Simulation summary

Within r2SCAN meta-GGA, La2MnCu3Ge4 (P-4m2) is found to have a ρλ along the worst axis of 47.2 ×10⁻¹⁶ Ω m² and a transport spin polarization of 43 %.

Within r2SCAN+SOC, conduction electrons in Zn$_{3}$BeS$_{4}$ (R3m, No. 160) is found to have an absolute Seebeck coefficient S(T = 600 K) at doping level N = 1e+18 cm⁻³ of -410 μV/K, an absolute Seebeck coefficient S(T = 600 K) at doping level N = 1e+19 cm⁻³ of -224 μV/K and an absolute Seebeck coefficient S(T = 600 K) at doping level N = 1e+20 cm⁻³ of -123 μV/K.

NaZnRhF$_{6}$ (P$\bar{3}$1c, No. 163) was studied in r2SCAN meta-GGA, where its conduction-band effective mass equals 24.00 m_0.

Y$_{2}$ZnGa (Fm$\bar{3}$m, No. 225) was studied in r2SCAN meta-GGA, where its avg. Bader charge (Y) equals 1.46 e, its avg. Bader charge (Zn) equals -1.21 e and its avg. Bader charge (Ga) equals -1.70 e.

Within r2SCAN meta-GGA, Ba$_{2}$SiO$_{4}$ (P2$_{1}$/m, No. 11) is found to have an electron Fröhlich coupling constant of 2.99, a binding energy of the electron polaron of 136 meV, an electron polaron effective mass of 0.89 m_0 and an effective LO phonon energy ħω_LO of 43 meV.

KLiCeO$_{3}$ (P2$_{1}$/m, No. 11) was studied in r2SCAN shifted to the HSE06 gap, where its 589 nm refractive index for polarization 34° off the c-axis equals 1.73, its RI at 589 nm (along b) equals 1.93 and its refractive index at 589 nm in a direction 48° from the a axis equals 1.94.

Within a fit to the RPA's screening (on r2SCAN's bands), Ge$_{3}$SiS$_{8}$ (I$\bar{4}$, No. 82) is found to have an inverse screening length of 1.23 Å⁻¹.

Within DFT (PBEsol), WMoCrC3 (P-6) is found to have a second-order elastic constant C$_{33}$ of 899.1 GPa, a second-order elastic constant C$_{44}$ of 285.7 GPa, a Poisson's ratio from the Hill-averaged bulk and shear moduli of 0.216, a polycrystalline longitudinal sound velocity of 8.236 km/s, an isotropic aggregate V$_{S}$ of 4.957 km/s and a θ$_{D}$^el of 769.2 K.

Within r2SCAN meta-GGA, AgInGe$_{2}$O$_{6}$ (C2/c, No. 15) is found to have a Pugh's ratio B/G of 2.73, a longitudinal wave speed c$_{L}$ of 5.00 km/s, a S-wave velocity V$_{S}$ of 2.48 km/s, an average sound speed v$_{avg}$ of 2.78 km/s, a T$_{D}$ of 352 K and a minimum lattice thermal conductivity κ$_{min}$ of 1.0 W/mK.

Within HSE06+D3(BJ), In2N (R-3m) (on the lattice of Sc2N) (remark: without LO-TO splitting) is found to have a maximum zone-center phonon frequency (no LO-TO splitting) of 385 cm^-1.

Within r2SCAN meta-GGA, Y$_{3}$Rh$_{4}$Zn (R$\bar{3}$m, No. 166) is found to have an absorptive part of the interband relative permittivity at 3 eV of 11 and an absorptive part of the interband relative permittivity at 5 eV of 11.

Within r2SCAN+rVV10 with HSE06 band edges, interstitial Cs in Cs2GeCl6 (Fm-3m) (remark: further charges may be stable) is found to have a number of unpaired electrons (q = +1) of 0.00 and a number of unpaired electrons (q = 0) of 1.

Within r2SCAN+rVV10, Fr$_{2}$RbScBr$_{6}$ (Fm$\bar{3}$m, No. 225) is found to have an avg. Bader charge (Fr) of 0.89 e, an avg. Bader charge (Rb) of 0.82 e, an avg. Bader charge (Sc) of 1.94 e and an avg. Bader charge (Br) of -0.76 e.

Within r2SCAN meta-GGA, Hf$_{2}$MnCo$_{6}$ (Fmmm, No. 69) is found to have a calculated fundamental gap including spin–orbit effects of 0.00 eV.

Within DD-RSH-CAM, a Se antisite on the Zn site in ZnSe is found to have an ε(-/2-) − E$_{v}$ of 2.34 eV and an E$_{c}$ − ε(-/2-) of 0.71 eV.

Ba$_{2}$LaBiO$_{6}$ (C2/m, No. 12) was studied in DFT (PBEsol), where its frequency of the lowest Γ-point optical mode (negative values denote imaginary frequencies) equals 58.82 cm^-1, its average high-frequency dielectric constant equals 4.965 and its long-wavelength index of refraction (isotropic average) equals 2.228.

Within r2SCAN+rVV10 with HSE06 band edges, Ga$_{7}$Te$_{10}$(01$\bar{1}$2) grown on InGaAs$_{2}$(112) [zincblende (110)] is found to have a valence band discontinuity ΔE$_{v}$ (positive if higher in Ga$_{7}$Te$_{10}$) of -0.39 eV and a conduction band discontinuity ΔE$_{c}$ (positive if higher in Ga$_{7}$Te$_{10}$) of 0.53 eV.

VWAsP (Pmn21) was studied in r2SCAN meta-GGA, where its avg. Bader charge (V) equals 1.15 e, its avg. Bader charge (W) equals 0.77 e, its avg. Bader charge (As) equals -0.89 e and its avg. Bader charge (P) equals -1.03 e.

Within r2SCAN+rVV10, NpSb (Fm$\bar{3}$m, No. 225) is found to have a lowest plasmon energy of 11.19 eV, a solar absorptance of an opaque sample of 61 %, a light transmittance τ$_{v}$ of a 10 nm layer of 37 % and an average interband contribution to Im(ε) in the 800–2500 nm range of 13.

Mg$_{3}$Ag$_{7}$Hg$_{2}$ (C2/m, No. 12) was studied in r2SCAN meta-GGA, where its bulk modulus K equals 81 GPa.

Within r2SCAN meta-GGA, the (101) surface of Ag2CdSiSe3S (P1) (remark: perhaps lowered by a distortion) is found to have a surface energy σ of 0.37 J/m2.

Zr3Ni3PdAs4 (Pm) was studied in r2SCAN meta-GGA, where its 4s-projected electron count per As site in the occupied bands equals 1.5, its As 4s-band center vs. E$_{F}$ (occupied states) equals -12.17 eV, its 4p-projected electron count per As site in the occupied bands equals 3.8 and its As 4p-band center vs. E$_{F}$ (occupied states) equals -4.31 eV.

K$_{6}$U$_{5}$V$_{2}$O$_{23}$ (P2$_{1}$/c, No. 14) was studied in r2SCAN meta-GGA, where its 3p-projected electron count per K site in the occupied bands equals 6.0, its occupied K 3p band center relative to the valence band maximum equals -11.65 eV, its 6d-projected electron count per U site in the occupied bands equals 1.7, its occupied U 6d band center relative to the valence band maximum equals -3.45 eV, its 5f-projected electron count per U site in the occupied bands equals 2.5 and its occupied U 5f band center relative to the valence band maximum equals -2.01 eV.

Ni2BiTe (P-6m2) was studied in r2SCAN meta-GGA, where its shear modulus equals 41.6 GPa, its E-modulus equals 110 GPa, its Poisson's ratio σ equals 0.33, its calculated density equals 10.1 g/cc, its K equals 105 GPa and its A^U equals 0.00.